Simulation summary

With PBEsol+D3, we obtain for CsZnCl3 (space group Pm-3m) a volume of the conventional unit cell of 120.5 Å³ and a number of formula units Z of 1.

With r2SCAN+rVV10, we obtain for BaGa (space group R-3m) a volume of the conventional unit cell (hexagonal axes, Z = 6) of 462.7 Å³.

With r2SCANh, we obtain for CaMg7Hg8O16 (space group C2/m) a volume of the conventional unit cell (Z = 2) of 876.2 Å³.

With MACE-MPA-0 (machine-learned potential), we obtain for rock-salt beryllium monoxide a volume of the conventional unit cell of 48.80 Å³ and a number of formula units Z of 4.

Calculations on Rb4MoF10 (space group Cm) with r²SCAN yield a volume of the conventional unit cell of 578.1 Å³ and a number of formula units Z of 2.

With r2SCAN+rVV10, we obtain for Pm2Ac3AsS3 (space group P3m1) a volume of the conventional unit cell (9 atoms) of 264.2 Å³.

Calculations on K3SmGa3B12S12I (space group P6_322) with AM05 yield a volume of the conventional unit cell (64 atoms) of 1352 Å³.

With BEEF-vdW, we obtain for β-sodium disulphide (space group P6_3/mmc) a volume of the conventional unit cell of 181.7 Å³ and a number of atoms in the cell of 8.

Calculations on silicon(IV) oxide (SiO2) (space group Ima2) with r²SCAN yield a volume of the conventional unit cell (24 atoms) of 429.1 Å³ and a volume per atom of 17.88 Å³.

Calculations on PbHg4S5 (space group I4/mmm) with GGA-PBEsol yield a volume of the conventional unit cell (20 atoms) of 427.8 Å³.

With r²SCAN, we obtain for V2AuS4 (space group Imm2) a volume of the conventional unit cell of 265.7 Å³ and a number of formula units Z of 2.

Calculations on Li8Se3O (space group Pm-3m) with MACE-MPA-0 (machine-learned potential) yield a volume of the conventional unit cell (Z = 1) of 187.0 Å³ and a volume per atom of 15.58 Å³.

With r²SCAN, we obtain for AgIn3As2S2 (space group P-4m2) a volume of the conventional unit cell of 212.2 Å³ and a number of formula units Z of 1.

With r²SCAN, we obtain for MgB2C2 (space group Pnnm) a volume of the conventional unit cell (Z = 2) of 92.00 Å³.

Calculations on Fe5MnCoNi5 (space group Cm) with GGA-PBEsol yield a volume of the conventional unit cell (Z = 2) of 260.6 Å³.

Calculations on MnPt (space group P4/mmm) with LAK (remark: doubtful: it relaxed to a cell whose proportions differ from the given one's by over 8%) yield a volume of the conventional unit cell (2 atoms) of 30.98 Å³.